r²SCAN+U predicts that CrTi₆O₁₂ (P-1) has an electrons per atom (filled shells, Cr 3d) of 4.1, a band centre from the valence band top (filled shells, Cr 3d) of -3.85 eV, an electrons per atom (filled shells, Ti 3d) of 2.0, a band centre from the valence band top (filled shells, Ti 3d) of -4.75 eV, an electrons per atom (filled shells, O 2p) of 5.0 and a band centre from the valence band top (filled shells, O 2p) of -5.28 eV.
r²SCAN gives La₂TaN₃ (C2/c) an electrons per atom (filled shells, N 2p) of 4.0 and a band centre from the Fermi level (filled shells, N 2p) of -3.92 eV.
r²SCAN+U gives NaUO2Br2 (Amm2) an electrons per atom (filled shells, Br 4p) of 5.5 and a band centre from the valence band top (filled shells, Br 4p) of -1.71 eV.
r²SCAN predicts that Ta5MnFe4 (P4/mmm) has an electrons per atom (filled shells, Ta 5d) of 4.0, a band centre from the Fermi level (filled shells, Ta 5d) of -2.85 eV, an electrons per atom (filled shells, Mn 3d) of 6.0, a band centre from the Fermi level (filled shells, Mn 3d) of -1.99 eV, an electrons per atom (filled shells, Fe 3d) of 6.8 and a band centre from the Fermi level (filled shells, Fe 3d) of -2.19 eV.
r²SCAN gives La₂ScPt₄Ga₃ (P-4m2) an electrons per atom (filled shells, Pt 5d) of 8.9, a band centre from the Fermi level (filled shells, Pt 5d) of -3.74 eV, an electrons per atom (filled shells, Ga 4s) of 1.2, a band centre from the Fermi level (filled shells, Ga 4s) of -6.94 eV, an electrons per atom (filled shells, Ga 4p) of 2.3 and a band centre from the Fermi level (filled shells, Ga 4p) of -3.14 eV.
r²SCAN+rVV10 gives Rb₄FeS₄ (P4₂/nmc) an electrons per atom (filled shells, Rb 4p) of 6.0, a band centre from the valence band top (filled shells, Rb 4p) of -10.71 eV, an electrons per atom (filled shells, Fe 3d) of 6.3, a band centre from the valence band top (filled shells, Fe 3d) of -3.70 eV, an electrons per atom (filled shells, S 3p) of 5.1 and a band centre from the valence band top (filled shells, S 3p) of -1.66 eV.
r²SCAN predicts that Ge2Ta2O8(SO4) (Cc) has an electrons per atom (filled shells, S 3p) of 1.2, a band centre from the valence band top (filled shells, S 3p) of -6.86 eV, an electrons per atom (filled shells, O 2p) of 4.9 and a band centre from the valence band top (filled shells, O 2p) of -2.57 eV.
r²SCAN predicts that MgAuZn (P6₃/mmc) has an electrons per atom (filled shells, Au 5d) of 9.8, a band centre from the Fermi level (filled shells, Au 5d) of -5.13 eV, an electrons per atom (filled shells, Zn 3d) of 10 and a band centre from the Fermi level (filled shells, Zn 3d) of -7.68 eV.
r²SCAN predicts that Y20Sn12C (P2/m) has an electrons per atom (filled shells, Y 4d) of 2.0, a band centre from the Fermi level (filled shells, Y 4d) of -1.81 eV, an electrons per atom (filled shells, Sn 5s) of 1.3, a band centre from the Fermi level (filled shells, Sn 5s) of -7.46 eV, an electrons per atom (filled shells, Sn 5p) of 3.2 and a band centre from the Fermi level (filled shells, Sn 5p) of -2.09 eV.
r²SCAN gives thorium selenite (Th(SeO₃)₂) (P2₁/c) an electrons per atom (filled shells, O 2p) of 4.8 and a band centre from the valence band top (filled shells, O 2p) of -2.55 eV.
r²SCAN gives Tm₂O₂(CN₂) (P-3m1) an electrons per atom (filled shells, N 2p) of 3.9 and a band centre from the valence band top (filled shells, N 2p) of -3.01 eV.
r²SCAN gives Ni₈SbP₂ (C2/m) an electrons per atom (filled shells, Ni 3d) of 8.9, a band centre from the Fermi level (filled shells, Ni 3d) of -2.11 eV, an electrons per atom (filled shells, Sb 5s) of 1.6, a band centre from the Fermi level (filled shells, Sb 5s) of -11.05 eV, an electrons per atom (filled shells, Sb 5p) of 3.7 and a band centre from the Fermi level (filled shells, Sb 5p) of -5.02 eV.
r²SCAN predicts that Sc4AgIn3 (P4/mmm) has an electrons per atom (filled shells, Sc 3d) of 1.9, a band centre from the Fermi level (filled shells, Sc 3d) of -1.57 eV, an electrons per atom (filled shells, Ag 4d) of 9.7, a band centre from the Fermi level (filled shells, Ag 4d) of -5.38 eV, an electrons per atom (filled shells, In 5s) of 1.2 and a band centre from the Fermi level (filled shells, In 5s) of -5.97 eV.
r²SCAN+rVV10 gives Sn₂SbTe (R-3m) an electrons per atom (filled shells, Sn 5s) of 1.7, a band centre from the Fermi level (filled shells, Sn 5s) of -6.58 eV, an electrons per atom (filled shells, Sn 5p) of 2.2, an electrons per atom (filled shells, Sb 5s) of 1.6, a band centre from the Fermi level (filled shells, Sb 5s) of -9.22 eV and an electrons per atom (filled shells, Sb 5p) of 3.4.
r²SCAN gives Ba5Mg4Zn (P4/mmm) an electrons per atom (filled shells, Ba 5p) of 6.0, a band centre from the Fermi level (filled shells, Ba 5p) of -14.21 eV, an electrons per atom (filled shells, Zn 3d) of 10 and a band centre from the Fermi level (filled shells, Zn 3d) of -7.14 eV.
r²SCAN predicts that Hf2TiAuN (P4/mmm) has an electrons per atom (filled shells, Hf 5d) of 2.9, a band centre from the Fermi level (filled shells, Hf 5d) of -2.80 eV, an electrons per atom (filled shells, Ti 3d) of 2.8, a band centre from the Fermi level (filled shells, Ti 3d) of -1.94 eV, an electrons per atom (filled shells, Au 5d) of 9.4 and a band centre from the Fermi level (filled shells, Au 5d) of -5.30 eV.
r²SCAN gives Ti₈In₄CN₃ (P-3m1) an electrons per atom (filled shells, C 2p) of 3.4, a band centre from the Fermi level (filled shells, C 2p) of -3.65 eV, an electrons per atom (filled shells, N 2p) of 4.1 and a band centre from the Fermi level (filled shells, N 2p) of -5.69 eV.
r²SCAN predicts that LaPd₆Ge₄ (P-6m2) has an electrons per atom (filled shells, La 5d) of 2.2, a band centre from the Fermi level (filled shells, La 5d) of -2.93 eV, an electrons per atom (filled shells, La 4f) of 0.2, a band centre from the Fermi level (filled shells, La 4f) of -2.43 eV, an electrons per atom (filled shells, Pd 4d) of 9.3 and a band centre from the Fermi level (filled shells, Pd 4d) of -3.69 eV.
r²SCAN+rVV10 gives Cr₂PaSe₆ (C2/m) an electrons per atom (filled shells, Cr 3d) of 4.8, a band centre from the Fermi level (filled shells, Cr 3d) of -1.76 eV, an electrons per atom (filled shells, Pa 6d) of 2.8, an electrons per atom (filled shells, Pa 5f) of 1.7, a band centre from the Fermi level (filled shells, Pa 5f) of -1.24 eV and an electrons per atom (filled shells, Se 4p) of 4.3.
r²SCAN+rVV10 gives Ba₁₁Sb₁₀ (Immm) an electrons per atom (filled shells, Ba 5p) of 6.0, a band centre from the Fermi level (filled shells, Ba 5p) of -14.02 eV, an electrons per atom (filled shells, Sb 5s) of 1.8, a band centre from the Fermi level (filled shells, Sb 5s) of -8.67 eV, an electrons per atom (filled shells, Sb 5p) of 4.5 and a band centre from the Fermi level (filled shells, Sb 5p) of -1.87 eV.
r²SCAN predicts that Na₂Y₂HfS₆ (C2/m) has an electrons per atom (filled shells, Y 4d) of 1.8, an electrons per atom (filled shells, Hf 5d) of 2.5, an electrons per atom (filled shells, S 3p) of 4.8 and a band centre from the valence band top (filled shells, S 3p) of -1.73 eV.
r²SCAN gives AgCuP₂O₆ (C2/c) an electrons per atom (filled shells, Ag 4d) of 9.9, a band centre from the valence band top (filled shells, Ag 4d) of -2.34 eV, an electrons per atom (filled shells, Cu 3d) of 9.7, a band centre from the valence band top (filled shells, Cu 3d) of -0.40 eV, an electrons per atom (filled shells, P 3p) of 1.0 and a band centre from the valence band top (filled shells, P 3p) of -7.61 eV.
r²SCAN predicts that Nb5Pd4Si4 (I4/m) has an electrons per atom (filled shells, Nb 4d) of 4.3, a band centre from the Fermi level (filled shells, Nb 4d) of -2.34 eV, an electrons per atom (filled shells, Pd 4d) of 9.2, a band centre from the Fermi level (filled shells, Pd 4d) of -3.89 eV, an electrons per atom (filled shells, Si 3p) of 2.9 and a band centre from the Fermi level (filled shells, Si 3p) of -3.79 eV.
r²SCAN gives Ti₃Pd₂In₃ (Immm) an electrons per atom (filled shells, In 5p) of 2.5 and a band centre from the Fermi level (filled shells, In 5p) of -3.12 eV.
r²SCAN predicts that CoNi2Sb6 (P-31m) has an electrons per atom (filled shells, Sb 5p) of 3.3 and a band centre from the Fermi level (filled shells, Sb 5p) of -3.21 eV.
r²SCAN gives Co₂TaGa (Fm-3m) an electrons per atom (filled shells, Co 3d) of 7.8, a band centre from the Fermi level (filled shells, Co 3d) of -2.31 eV, an electrons per atom (filled shells, Ta 5d) of 4.1, a band centre from the Fermi level (filled shells, Ta 5d) of -3.17 eV, an electrons per atom (filled shells, Ga 4s) of 1.1 and a band centre from the Fermi level (filled shells, Ga 4s) of -7.97 eV.
r²SCAN+U predicts that La₃TiO₆ (Cmc2₁) has an electrons per atom (filled shells, La 5d) of 1.2, a band centre from the valence band top (filled shells, La 5d) of -5.14 eV, an electrons per atom (filled shells, La 4f) of 0.2, a band centre from the valence band top (filled shells, La 4f) of -4.25 eV, an electrons per atom (filled shells, Ti 3d) of 2.2 and a band centre from the valence band top (filled shells, Ti 3d) of -3.59 eV.
r²SCAN+U gives CeZr₂F₁₁ (Ibam) an electrons per atom (filled shells, F 2p) of 5.5 and a band centre from the valence band top (filled shells, F 2p) of -5.65 eV.
r²SCAN predicts that La₃Rh₂Al₄ (C2/m) has an electrons per atom (filled shells, La 5d) of 2.2, a band centre from the Fermi level (filled shells, La 5d) of -2.08 eV, an electrons per atom (filled shells, La 4f) of 0.2, a band centre from the Fermi level (filled shells, La 4f) of -1.55 eV, an electrons per atom (filled shells, Rh 4d) of 8.4 and a band centre from the Fermi level (filled shells, Rh 4d) of -2.75 eV.
r²SCAN predicts that Zr2MnAg (P4/mmm) has an electrons per atom (filled shells, Zr 4d) of 3.2, a band centre from the Fermi level (filled shells, Zr 4d) of -1.72 eV, an electrons per atom (filled shells, Mn 3d) of 5.6, a band centre from the Fermi level (filled shells, Mn 3d) of -2.76 eV, an electrons per atom (filled shells, Ag 4d) of 9.7 and a band centre from the Fermi level (filled shells, Ag 4d) of -5.26 eV.
r²SCAN+rVV10 gives La8GeSe3S4 (R-3m) an electrons per atom (filled shells, La 5d) of 2.1, an electrons per atom (filled shells, La 4f) of 0.2, a band centre from the Fermi level (filled shells, La 4f) of -2.35 eV, an electrons per atom (filled shells, Ge 4s) of 1.3, a band centre from the Fermi level (filled shells, Ge 4s) of -7.86 eV and an electrons per atom (filled shells, Ge 4p) of 3.0.
r²SCAN gives BaPdIn (Pbcm) an electrons per atom (filled shells, Ba 5p) of 5.9, a band centre from the Fermi level (filled shells, Ba 5p) of -14.08 eV, an electrons per atom (filled shells, Pd 4d) of 9.5, a band centre from the Fermi level (filled shells, Pd 4d) of -2.95 eV, an electrons per atom (filled shells, In 5s) of 1.4 and a band centre from the Fermi level (filled shells, In 5s) of -5.50 eV.